{"compound": "Cu8In3Sn", "space_group": "R3m", "method": "DFT-r2SCAN", "energy above hull [meV/atom]": 26, "cohesive energy [eV/atom]": 3.47, "states at Fermi level [per eV per atom]": 0.19, "unenhanced Sommerfeld coefficient [mJ/(mol K²)]": 5.3, "density [g/cm³]": 9.10, "formation energy with spin-orbit coupling [eV/atom]": -0.005}
{"compound": "Cr3In", "space_group": "Pm-3n", "method": "PBEsol+DMFT", "electronic heat capacity coefficient γ [mJ/(mol K²)]": 12.016}
{"compound": "Nb2Ni2In", "space_group": "P4/mbm", "method": "DFT-r2SCAN", "energy above hull [meV/atom]": 79, "cohesive energy [eV/atom]": 5.09, "states at Fermi level [per eV per atom]": 0.68, "unenhanced Sommerfeld coefficient [mJ/(mol K²)]": 8.05, "density [g/cm³]": 8.99}
{"compound": "orthorhombic Cr₃Ni₂Rh₃", "space_group": "Immm", "method": "DFT-r2SCAN", "cohesive energy [eV/atom]": 4.59, "states at Fermi level [per eV per atom]": 0.92, "unenhanced Sommerfeld coefficient [mJ/(mol K²)]": 17.36, "density [g/cm³]": 9.49}
{"compound": "monoclinic bismuth scandate (BiScO₃)", "space_group": "P2₁/c", "method": "DFT-r2SCAN", "vibrational entropy (50 K) [J/(mol K)]": 12.5, "vibrational entropy (100 K) [J/(mol K)]": 34.5, "vibrational entropy (200 K) [J/(mol K)]": 78.5, "vibrational entropy (298 K) [J/(mol K)]": 115.5, "vibrational entropy (600 K) [J/(mol K)]": 193.0, "vibrational entropy (1000 K) [J/(mol K)]": 254.5}
{"compound": "CoCr4Te8", "space_group": "P-3m1", "method": "DFT-r2SCAN", "energy above hull [meV/atom]": 38, "cohesive energy [eV/atom]": 3.19, "states at Fermi level [per eV per atom]": 0.33, "unenhanced Sommerfeld coefficient [mJ/(mol K²)]": 10.0, "density [g/cm³]": 6.54, "formation energy with spin-orbit coupling [eV/atom]": -0.352}
{"compound": "CoSe2", "space_group": "P-3m1", "method": "r²SCAN+rVV10", "energy above hull [meV/atom]": 55, "cohesive energy [eV/atom]": 3.77, "states at Fermi level [per eV per atom]": 0.55, "unenhanced Sommerfeld coefficient [mJ/(mol K²)]": 3.87, "density [g/cm³]": 6.77, "experiment": "CoSe2 (Pa-3): density = 7.1618 g/cm³ (300 K); CoSe2 (phase not stated): Sommerfeld coefficient = 11.01 mJ/(mol K²) (polycrystal)"}
{"compound": "orthorhombic Ho₂ReB₆", "space_group": "Pbam", "method": "DFT-r2SCAN", "remark": "4f levels left out", "energy above hull [meV/atom]": 0.0, "states at Fermi level [per eV per atom]": 0.19, "unenhanced Sommerfeld coefficient [mJ/(mol K²)]": 3.96, "density [g/cm³]": 10.04, "formation energy with spin-orbit coupling [eV/atom]": -0.713}
{"compound": "Ti2TaZn6", "space_group": "P6/mmm", "system": "(10-10) surface, 18.9 Å film", "method": "PBEsol+DMFT", "electronic heat capacity coefficient γ [mJ/(mol K²)]": 30.825}
{"compound": "orthorhombic TaSeS₂", "space_group": "Pnma", "method": "DFT-r2SCAN", "energy above hull [meV/atom]": 92, "cohesive energy [eV/atom]": 4.91, "states at Fermi level [per eV per atom]": 0.17, "unenhanced Sommerfeld coefficient [mJ/(mol K²)]": 1.64, "density [g/cm³]": 5.94, "formation energy with spin-orbit coupling [eV/atom]": -0.805}
{"compound": "YNi4Sb2", "space_group": "P42/mnm", "method": "PBEsol+DMFT", "electronic heat capacity coefficient γ [mJ/(mol K²)]": 17.066}
{"compound": "Zr2VMnGe2", "space_group": "P-4m2", "method": "PBEsol+DMFT", "electronic heat capacity coefficient γ [mJ/(mol K²)]": 32.304}
{"compound": "Co4PdPt4Ni4", "space_group": "I4/m", "method": "PBEsol+DMFT", "electronic heat capacity coefficient γ [mJ/(mol K²)]": 229.1}
{"compound": "tetragonal LaRuAsO", "space_group": "P4/nmm", "method": "PBEsol+DMFT", "electronic heat capacity coefficient γ [mJ/(mol K²)]": 2.976}
{"compound": "orthorhombic BaCe₂O₄", "space_group": "Pnma", "method": "r²SCAN+U", "vibrational entropy (50 K) [J/(mol K)]": 19.6, "vibrational entropy (100 K) [J/(mol K)]": 62.3, "vibrational entropy (200 K) [J/(mol K)]": 140.7, "vibrational entropy (298 K) [J/(mol K)]": 198.8, "vibrational entropy (600 K) [J/(mol K)]": 313.6, "vibrational entropy (1000 K) [J/(mol K)]": 400.4}
{"compound": "Mg6IrZn12", "space_group": "R-3", "method": "DFT-r2SCAN", "energy above hull [meV/atom]": 91, "cohesive energy [eV/atom]": 1.98, "states at Fermi level [per eV per atom]": 0.29, "unenhanced Sommerfeld coefficient [mJ/(mol K²)]": 12.9, "density [g/cm³]": 5.99, "formation energy with spin-orbit coupling [eV/atom]": -0.134}
{"compound": "tetragonal Y₂PtCu₄Ga₃", "space_group": "P4̄m2", "method": "DFT-r2SCAN", "energy above hull [meV/atom]": 111, "cohesive energy [eV/atom]": 4.30, "states at Fermi level [per eV per atom]": 0.50, "unenhanced Sommerfeld coefficient [mJ/(mol K²)]": 11.7, "density [g/cm³]": 8.25, "formation energy with spin-orbit coupling [eV/atom]": -0.495}
{"compound": "orthorhombic Ni₂Se", "space_group": "Cmcm", "system": "-2% uniaxial strain along [001]", "method": "PBEsol+DMFT", "electronic heat capacity coefficient γ [mJ/(mol K²)]": 11.481}
{"compound": "tetragonal LaRuZnGa₂", "space_group": "P4/mmm", "method": "DFT-r2SCAN", "energy above hull [meV/atom]": 86, "cohesive energy [eV/atom]": 3.95, "states at Fermi level [per eV per atom]": 0.53, "unenhanced Sommerfeld coefficient [mJ/(mol K²)]": 6.20, "density [g/cm³]": 6.97}
{"compound": "orthorhombic scandium(III) selenide (Sc₂Se₃)", "space_group": "Immm", "method": "DFT-PBEsol", "lowest optical phonon at the zone centre (negative if imaginary) [cm⁻¹]": 69.58, "mean linear thermal expansion coefficient at 300 K [10⁻⁶/K]": 12.72, "mean Grüneisen parameter at 300 K": 1.071, "heat capacity at constant pressure at 300 K [J/(mol K)]": 119.20, "entropy at 298.15 K [J/(mol K)]": 174.15}
{"compound": "cubic SrMg₃Ni", "space_group": "Pm3̄m", "method": "DFT-r2SCAN", "energy above hull [meV/atom]": 82, "cohesive energy [eV/atom]": 2.36, "states at Fermi level [per eV per atom]": 0.49, "unenhanced Sommerfeld coefficient [mJ/(mol K²)]": 5.75, "density [g/cm³]": 2.95}
{"compound": "U2Ru3Si5", "space_group": "C2/c", "method": "DFT-r2SCAN", "energy above hull [meV/atom]": 0.0, "cohesive energy [eV/atom]": 6.03, "states at Fermi level [per eV per atom]": 0.55, "unenhanced Sommerfeld coefficient [mJ/(mol K²)]": 13.0, "density [g/cm³]": 9.30, "formation energy with spin-orbit coupling [eV/atom]": -0.720}
{"compound": "Hf2FeNi", "space_group": "P4/mmm", "method": "DFT-r2SCAN", "energy above hull [meV/atom]": 67, "cohesive energy [eV/atom]": 5.79, "states at Fermi level [per eV per atom]": 0.68, "unenhanced Sommerfeld coefficient [mJ/(mol K²)]": 6.36, "density [g/cm³]": 12.4, "formation energy with spin-orbit coupling [eV/atom]": -0.291}
{"compound": "orthorhombic SnB₅O₇F₃", "space_group": "Cmc2₁", "method": "DFT-r2SCAN", "vibrational entropy (50 K) [J/(mol K)]": 27, "vibrational entropy (100 K) [J/(mol K)]": 74, "vibrational entropy (200 K) [J/(mol K)]": 162, "vibrational entropy (298 K) [J/(mol K)]": 238, "vibrational entropy (600 K) [J/(mol K)]": 430, "vibrational entropy (1000 K) [J/(mol K)]": 608}